Computed values

## scheelite SrWO4 (space group I4_1/a, No. 88)
HSE06 hybrid DFT results
calculated least direct gap: 6.07 eV

## NH4Eu(SO4)2 (space group P2_1/c, No. 14)
HSE06 hybrid DFT results
calculated least direct gap: 2.84 eV

## Na2CdGe2S6 (space group Cc, No. 9), on the r2SCAN structure
an optimally tuned hybrid with spin-orbit coupling results
calculated least direct gap: 4.25 eV

## C7H20Cl3CoN4O5 (space group Pc, No. 7)
HSE06 hybrid DFT results
calculated least direct gap: 4.49 eV
calculated band gap with spin-orbit coupling: 4.47 eV

## RbInS2 (rubidium indium sulfide) (space group C2/c, No. 15), on the r2SCAN+rVV10 structure
LC-ωPBE results
calculated least direct gap: 8.26 eV

## CaScAlSiO6 (space group P21/c)
HSE06 hybrid DFT results
calculated least direct gap: 7.02 eV
calculated band gap with spin-orbit coupling: 6.95 eV

## RbNaCdCl4 (rubidium sodium cadmium chloride) (space group P2_1/m, No. 11)
r2SCAN+rVV10 results
calculated least direct gap: 4.37 eV

## Na2CdUS4 (sodium cadmium uranium sulfide) (space group P2/m, No. 10)
HSE06 hybrid DFT results
calculated least direct gap: 2.65 eV

## CsZnScSe3 (cesium zinc scandium selenide) (space group Cmcm, No. 63)
HSE06 hybrid DFT results
calculated least direct gap: 2.66 eV
calculated band gap with spin-orbit coupling: 2.50 eV

## CsLiIrF6 (cesium lithium iridium fluoride) (space group P312, No. 149)
HSE06 hybrid DFT results
calculated least direct gap: 2.19 eV

## ErCl3 (erbium chloride) (space group C2/m, No. 12)
HSE06 hybrid DFT results
remark: 4f levels left out
calculated least direct gap: 6.70 eV

## SrSiF (space group R-3m)
HSE06 hybrid DFT results
calculated least direct gap: 1.73 eV
calculated band gap with spin-orbit coupling: 0.83 eV

## Rb2LiLaBr6 (rubidium lithium lanthanum bromide) (space group P2_1/c, No. 14)
HSE06 hybrid DFT results
calculated least direct gap: 5.67 eV
calculated band gap with spin-orbit coupling: 5.54 eV
calculated least direct gap with spin-orbit coupling: 5.54 eV

## TbHP4O12 (space group P2_1/c, No. 14)
r2SCAN meta-GGA results
remark: 4f levels left out
calculated least direct gap: 6.54 eV

## CaWO4 (calcium tungsten oxide) (space group P2/c, No. 13)
r2SCAN meta-GGA results
calculated least direct gap: 4.01 eV

## FrK2CrO4 (francium potassium chromium oxide) (space group I-42m, No. 121)
r2SCAN+U results
calculated least direct gap: 0.71 eV
calculated band gap with spin-orbit coupling: 0.45 eV